NbOBr₂ (space group C2)
functional: an independent-particle absorption spectrum (r²SCAN, shifted to HSE06's gap)
remark: by direct transitions alone, 0.33 eV above the indirect gap
photon energy at which absorption reaches 1 per μm: 2.06 eV